DFT results

NbH10C4OS2Cl3 in P1 was studied in r²SCAN + SOC, where its spin splitting of the valence band equals 0.00 meV and its conduction-band spin splitting equals 1 meV.

Within r²SCAN + SOC, Na2ScReO6 in R-3 is found to have a spin splitting of the valence band of 0.00 meV, a spin-splitting parameter α of the valence band of 0.00 eV Å, a conduction-band spin splitting of 0.00 meV and a conduction band spin splitting parameter αc of 0.00 eV Å.

Within r²SCAN + SOC, LiTlCl4 in P-42c is found to have a spin splitting of the valence band of 0.00 meV and a conduction-band spin splitting of 0.00 meV.

KAcPdO3 in C2/m was studied in r²SCAN + SOC, where its spin splitting of the valence band equals 0.00 meV, its spin-splitting parameter α of the valence band equals 0.00 eV Å, its conduction-band spin splitting equals 0.00 meV and its conduction band spin splitting parameter αc equals 0.00 eV Å.

Within r²SCAN + SOC, KBaHgBi in F-43m is found to have a spin splitting of the valence band of 99 meV, a spin-splitting parameter α of the valence band of 1.6 eV Å and a conduction-band spin splitting of 12 meV.

Within r²SCAN + SOC, C15H11CrNO3 in P-1 is found to have a spin splitting of the valence band of 0.00 meV, a spin-splitting parameter α of the valence band of 0.00 eV Å, a conduction-band spin splitting of 0.00 meV and a conduction band spin splitting parameter αc of 0.00 eV Å.

Within r²SCAN + SOC, YInI6 in C2 is found to have a spin splitting of the valence band of 0.00 meV, a spin-splitting parameter α of the valence band of 0.14 eV Å and a conduction-band spin splitting of 58 meV.

Na3LuBr6 in P-31c was studied in r²SCAN + SOC, where its spin splitting of the valence band equals 0.00 meV, its spin-splitting parameter α of the valence band equals 0.00 eV Å, its conduction-band spin splitting equals 0.00 meV and its conduction band spin splitting parameter αc equals 0.00 eV Å.

Within r²SCAN + SOC, SrCaCdBr6 in P-31c is found to have a spin splitting of the valence band of 0.00 meV, a spin-splitting parameter α of the valence band of 0.00 eV Å, a conduction-band spin splitting of 0.00 meV and a conduction band spin splitting parameter αc of 0.00 eV Å.

MgZn2O3 in P-3m1 was studied in r²SCAN + SOC, where its spin splitting of the valence band equals 0.00 meV, its spin-splitting parameter α of the valence band equals 0.00 eV Å, its conduction-band spin splitting equals 0.00 meV and its conduction band spin splitting parameter αc equals 0.00 eV Å.

Within r²SCAN + SOC, Ag2UW2O10 in Pnma is found to have a spin splitting of the valence band of 0.00 meV, a spin-splitting parameter α of the valence band of 0.00 eV Å, a conduction-band spin splitting of 0.00 meV and a conduction band spin splitting parameter αc of 0.00 eV Å.

Within r²SCAN + SOC, CsLiPbSe2 in C2/m is found to have a spin splitting of the valence band of 0.00 meV, a spin-splitting parameter α of the valence band of 0.00 eV Å, a conduction-band spin splitting of 0.00 meV and a conduction band spin splitting parameter αc of 0.00 eV Å.